First-principles data

Ca3AsN (space group Pm-3m) by r2SCAN + spin-orbit coupling (remark: The undoped crystal's own electrons and holes change the coefficient by 10 μV/K or more up to 10¹⁸ per cm³ at 900 K, and the second set's often at heavier doping and lower temperature too. Those values hang on the gap, and on giving electrons and holes the same relaxation time. r2SCAN usually makes a gap too narrow. HSE06 gives these bands a gap of 1.44 eV) -> undoped Seebeck coefficient at 600 K in the density-of-states scattering model 26 uV/K, undoped Seebeck coefficient at 900 K in the density-of-states scattering model -46 uV/K
PtSe2 (space group R-3m) by HSE06 + spin-orbit coupling -> undoped Seebeck coefficient at 300 K in the density-of-states scattering model -175 uV/K, undoped Seebeck coefficient at 600 K in the density-of-states scattering model 27 uV/K, undoped Seebeck coefficient at 900 K in the density-of-states scattering model 53 uV/K
Ag$_3$InGa$_2$Se$_6$ (space group I$\bar{4}$, No. 82) by r2SCAN + spin-orbit coupling (remark: The undoped crystal's own electrons and holes change the coefficient by 10 μV/K or more up to 10¹⁹ per cm³ at 900 K, and the second set's often at heavier doping and lower temperature too. Those values, of which some even have their sign reversed, hang on the gap, and on giving electrons and holes the same relaxation time. r2SCAN usually makes a gap too narrow. HSE06 gives these bands a gap of 1.21 eV) -> undoped Seebeck coefficient at 600 K in the density-of-states scattering model -557 uV/K, undoped Seebeck coefficient at 900 K in the density-of-states scattering model -355 uV/K
Ag$_2$GeSeS$_2$ (space group Cmc2$_1$, No. 36) by r2SCAN + spin-orbit coupling (remark: The undoped crystal's own electrons and holes change the coefficient by 10 μV/K or more up to 10¹⁹ per cm³ at 900 K, and the second set's often at heavier doping and lower temperature too. Those values hang on the gap, and on giving electrons and holes the same relaxation time. r2SCAN usually makes a gap too narrow. HSE06 gives these bands a gap of 1.45 eV) -> undoped Seebeck coefficient at 600 K in the density-of-states scattering model -635 uV/K, undoped Seebeck coefficient at 900 K in the density-of-states scattering model -408 uV/K